Computed values

At the r2SCAN level, Cd2 Pb3 Se5 (#166) shows a cell volume (hexagonal axes) of 802.6 Å³ and a number of formula units Z of 3.